DFT results

| crystal | space group | theory | energy difference ΔE (non-polar reference minus polar structure) [meV/atom] |
|---|---|---|---|
| Rb2W3O9(TeO3) | P31c | r2SCAN | 90.4 |